First-principles data

Crystal & Symmetry & System & Functional & Remark & Result \\
\hline
ZnIn2PbAs4 & I-42m & - & PBEsol0 & - & computed VBM–CBM gap 0.40 eV \\
KPO$_2$NH & R$\bar{3}$, no. 148 & - & r2SCAN meta-GGA & - & elongation of the crystal's equilibrium form 1; flatness of the equilibrium crystal habit 1.17; relative area of the most exposed facet family in the Wulff construction 42 %; weighted surface energy γ̄ (Wulff shape) 0.37 J/m^2; nanoparticle formation energy (size 5 nm) -1.649 eV per atom; particle sphericity from the Wulff construction 0.926 \\
CaYAgSn & F$\bar{4}$3m, no. 216 & - & r2SCAN meta-GGA & - & 4d-projected electron count per Y site in the occupied bands 2.2; occupied Y 4d band center relative to the Fermi level -2.37 eV; 4d-projected electron count per Ag site in the occupied bands 9.8; occupied Ag 4d band center relative to the Fermi level -5.29 eV; 5s-projected electron count per Sn site in the occupied bands 1.5; occupied Sn 5s band center relative to the Fermi level -7.86 eV \\
AgAlSnSe$_4$ & I$\bar{4}$, no. 82 & - & r2SCAN meta-GGA & - & ρ 4.92 g/cm³; formation energy ΔE$_{cp}$ relative to the most competing phases 4 meV per atom; cohesive energy E$_c$ 3.43 eV per atom \\
α-divanadium pentoxide & - & point defect $\mathrm{Co_{V}}$ & r2SCAN+rVV10 with HSE06 band edges & further charges may be stable & (4+/3+) thermodynamic transition level above the valence band edge 0.65 eV; (4+/3+) thermodynamic transition level below the conduction band edge 2.61 eV; (3+/2+) thermodynamic transition level above the valence band edge 1.35 eV; (3+/2+) thermodynamic transition level below the conduction band edge 1.91 eV; (2+/0) thermodynamic transition level above the valence band edge 1.66 eV; (2+/0) thermodynamic transition level below the conduction band edge 1.61 eV \\
AlSiP$_3$ & Pnma, no. 62 & - & r2SCAN meta-GGA & - & electron effective mass along the a axis 0.22 m_0; m$_e$* along c 0.38 m_0; electron effective mass along b 0.41 m_0 \\
ZnSnSb2 & P-4m2 & - & r2SCAN+rVV10 & - & mean Bader effective charge Q$_B$ of Zn 0.32 e; mean Bader effective charge Q$_B$ of Sn 0.37 e; mean Bader effective charge Q$_B$ of Sb -0.34 e \\
γ′-tetracobalt nitride & - & (111)-plane biaxial strain: +3% & r2SCAN meta-GGA & without LO-TO splitting & highest optical phonon frequency at Γ 626 cm^-1 \\